Computed values

DFT-r2SCAN run on BaAlSiH (No. 156) finished: phonon cutoff frequency = 1375 cm^-1, highest zone-center longitudinal optical phonon frequency = 1364 cm^-1, phonon band center = 407 cm^-1, Debye temp. (from avg. phonon frequency) = 782 K, max. phononic bandgap width = 454 cm^-1, ZPE = 75.8 meV atom⁻¹
HISS+SOC run on MgTaPt2 (No. 25) finished: computed E_gap = 0.00 eV
r2SCAN+SOC run on CoNi2Pt3 (No. 65) finished: spin contribution to the magnetization = 0.75 T
DFT-r2SCAN run on strontium zinc silicate (No. 113) finished: dimensionless Fröhlich coupling strength for electrons = 2.59, electron-polaron binding energy E_b = 143 meV, conduction-band polaron mass = 0.76 m_e, hole Fröhlich coupling constant = 6.35, mean LO phonon frequency ω_LO = 53 meV
r2SCAN+rVV10 run on CoSc6I10 (P-1) finished: Co–Sc nearest-neighbor distance = 2.34 Å, Sc–I nearest-neighbor distance = 2.85 Å
DD-RSH-CAM run on ordered K1.25Na0.75MoO4 (No. 1), K on the Na site, Wyck. 1a, frac. coords. 0.34 0.67 0.68 finished: E(+1/+2) - E_VBM = 1.83 eV, E_CBM - E(+1/+2) = 6.62 eV, E(0/+1) - E_VBM = 2.72 eV, E_CBM - E(0/+1) = 5.74 eV
DFT-r2SCAN run on SrPdTl2 (No. 63) finished: Pd–Tl nearest-neighbor distance = 2.89 Å, Sr–Pd nearest-neighbor distance = 3.16 Å
DFT (LDA) run on Pb2ZnSnTe4 (No. 123), P = 1.5 GPa finished: density of states within about 0.2 eV of the Fermi energy = 0.227 states/eV per atom
DFT-r2SCAN run on KSr2TaO5 (No. 71) finished: elastic tensor component C44 = 53.6 GPa, elastic tensor component C55 = 58.2 GPa, elastic tensor component C66 = 22.6 GPa
HSE06+SOC run on MgZn3Te4 (I-42m), electrons finished: maximum PF/τ at 300 K with a Seebeck coefficient of at least 100 μV/K in magnitude = 1.5 ×10¹⁰ W/(m K² s), maximum PF/τ at 600 K with a Seebeck coefficient of at least 100 μV/K in magnitude = 11 ×10¹⁰ W/(m K² s)
DFT-r2SCAN run on Ba3Ru2O7 (No. 139) finished: interband contribution to ε_2 at 3 eV = 3.8, interband contribution to ε_2 at 5 eV = 3.9
PBEsol+U run on plutonium(III) oxide (No. 164), +3.6% axial strain in the [11-20] direction finished: magnetic moment = 2.00 μB/atom
DFT-HSE06 run on CsRbCdCl4 (No. 107) finished: computed smallest direct band-gap energy E_g,dir = 5.05 eV, computed electronic band gap E_g with SOC included = 4.56 eV
HSE06+SOC run on Ca3Ga5 (Cmcm), holes finished: thermoelectric power (TEP) at 900 K with doping of 1e+18 per cubic centimetre = 18 uV/K, thermoelectric power (TEP) at 900 K with doping of 1e+19 per cubic centimetre = 18 uV/K, thermoelectric power (TEP) at 900 K with doping of 1e+20 per cubic centimetre = 18 uV/K, thermoelectric power (TEP) at 900 K with doping of 1e+21 per cubic centimetre = 14 uV/K
DFT-HSE06 run on YNiB2 (Amm2), at 2 GPa finished: lowest zone-center optical phonon frequency (negative if imaginary) = 146.8 cm^-1
PBEsol+SOC run on Heusler Co2FeIn finished: density of states within about 0.2 eV of the Fermi energy = 0.404 states/eV per atom, max. atomic spin moment m_s = 2.814 μ_B, largest magnitude of the atomic orbital moment μ_L = 0.062 μ_B